{"compound": "Ag3Al2GaSe6", "space_group": "P31m", "method": "mTASK", "remark": "doubtful", "electron effective mass m* [mₑ]": 0.38}
{"compound": "C10H8Br2N2Zn", "space_group": "C2/c", "method": "r2SCAN+rVV10", "calculated energy gap [eV]": 2.8}
{"compound": "TiAg2Cs2S4", "space_group": "P4_2/mcm", "method": "r2SCAN+rVV10", "single-crystal elastic constant C11 [GPa]": 62.6, "single-crystal elastic constant C12 [GPa]": 16.2, "single-crystal elastic constant C13 [GPa]": 19.1, "single-crystal elastic constant C33 [GPa]": 42.4, "single-crystal elastic constant C44 [GPa]": 14.5, "single-crystal elastic constant C66 [GPa]": 15.2}
{"compound": "PtSe", "space_group": "P4_2/mmc", "method": "r2SCAN shifted to the HSE06 gap", "direct absorption edge (α = 10 μm⁻¹) [eV]": 2.21, "ideal PCE at 0.5 μm absorber thickness (direct transitions only) [%]": 14.4}
{"compound": "vanadium sesquioxide", "space_group": "C2/c", "system": "neutral Vac_V center, V-rich", "method": "r2SCAN+U", "ΔM_tot [μB]": 1}
{"compound": "SnPt12Y3", "space_group": "P4/mmm", "method": "r2SCAN", "perceptual lightness L*": 80, "color coordinate a*": -1, "b* value": -6, "chroma C*": 6}
{"compound": "InAg7", "space_group": "Fm-3m", "system": "Pb_In center, 1 in 4", "method": "r2SCAN+rVV10", "remark": "doubtful: it includes the strain energy of another functional's geometry", "ΔE_sub [eV]": 0.8}
{"compound": "PtBa4P", "space_group": "P2/m", "system": "-1% biaxial strain in the (010) plane", "method": "MACE-MPA-0 (machine-learned potential)", "lowest zone-centre optic mode frequency (negative when imaginary) [cm^-1]": 44.49}